Computed values

r2SCAN run on TaV5 (space group P63/mmc) finished: resistivity times mean free path along worst axis = 17.6 ×10⁻¹⁶ Ω m²
r2SCAN run on Y2HfNbN4 (space group P2/m) finished: resistivity times mean free path along worst axis = 15.2 ×10⁻¹⁶ Ω m²
r2SCAN run on LaY3Cu4 (space group P4/mmm) finished: resistivity times mean free path along worst axis = 13.1 ×10⁻¹⁶ Ω m²
r2SCAN run on Sc₆P₂O (space group P2₁/c) finished: resistivity times mean free path along worst axis = 40.0 ×10⁻¹⁶ Ω m²
r2SCAN run on La2AgIn3 (space group Pmm2) finished: resistivity times mean free path along worst axis = 44.8 ×10⁻¹⁶ Ω m², spin polarisation of current = -17 %
r2SCAN run on CoPt5 (space group C2/m) finished: resistivity times mean free path along worst axis = 9.78 ×10⁻¹⁶ Ω m², spin polarisation of current = 6 %
r2SCAN+rVV10 run on Zr₂Te₃ (space group P2₁/m) finished: resistivity times mean free path along worst axis = 246 ×10⁻¹⁶ Ω m²
r2SCAN run on Zn₂Cu₂La₃P₄ (space group P-3m1) finished: resistivity times mean free path along worst axis = 35.2 ×10⁻¹⁶ Ω m²
r2SCAN run on Cr₂SrP₂ (space group I4/mmm) finished: resistivity times mean free path along worst axis = 70.2 ×10⁻¹⁶ Ω m²
r2SCAN run on LaNiGa2 (space group R-3m) finished: resistivity times mean free path along worst axis = 28.7 ×10⁻¹⁶ Ω m²
r2SCAN run on ThVB4 (space group Cmmm) finished: resistivity times mean free path along worst axis = 148 ×10⁻¹⁶ Ω m²
r2SCAN run on La2Rh7P4 (space group Pmn21) finished: resistivity times mean free path along worst axis = 82.2 ×10⁻¹⁶ Ω m²
r2SCAN run on AgCu₂Pd₉ (space group P4/mmm) finished: resistivity times mean free path along worst axis = 8.01 ×10⁻¹⁶ Ω m², spin polarisation of current = 4 %
r2SCAN run on Al₆Zn₂Ag (space group C2/c) finished: resistivity times mean free path along worst axis = 12.0 ×10⁻¹⁶ Ω m²
r2SCAN run on Zn₅Pd₄Mg (space group P4/mmm) finished: resistivity times mean free path along worst axis = 17.5 ×10⁻¹⁶ Ω m²
r2SCAN run on Ru₂SrGe₂ (space group Fddd) finished: resistivity times mean free path along worst axis = 124 ×10⁻¹⁶ Ω m²
r2SCAN run on Sn₂₃Co₆Ho₇ (space group P-3m1) finished: resistivity times mean free path along worst axis = 60.3 ×10⁻¹⁶ Ω m²
r2SCAN run on LiSrGa (space group I4/mmm) finished: resistivity times mean free path along worst axis = 120 ×10⁻¹⁶ Ω m²
r2SCAN run on Al₄Co₅Fe (space group P4/mmm) finished: resistivity times mean free path along worst axis = 32.7 ×10⁻¹⁶ Ω m², spin polarisation of current = 46 %
r2SCAN run on Mn₈ZrHf₃ (space group R3m) finished: resistivity times mean free path along worst axis = 26.0 ×10⁻¹⁶ Ω m², spin polarisation of current = 12 %
r2SCAN+rVV10 run on PdSb4 (space group P21/c) finished: resistivity times mean free path along worst axis = 27.7 ×10⁻¹⁶ Ω m²
r2SCAN run on InRhTiMg (space group P4mm) finished: resistivity times mean free path along worst axis = 45.9 ×10⁻¹⁶ Ω m²
r2SCAN run on RuFeMg₂Ge₂ (space group Ibam) finished: resistivity times mean free path along worst axis = 63.7 ×10⁻¹⁶ Ω m²
r2SCAN run on V₂Se₃ (space group P-1) finished: resistivity times mean free path along worst axis = 305 ×10⁻¹⁶ Ω m², spin polarisation of current = 100 %